Calculated properties

CdZn3Te4 [R3m] by MACE-MPA-0 (machine-learned potential) -> volume of the unit cell (hexagonal axes, 24 atoms) 756.2 Å³
rhombohedral arsenic triiodide [R-3] by DFT-r2SCAN -> volume of the unit cell (hexagonal axes, Z = 6) 1011 Å³, volume per atom 42.12 Å³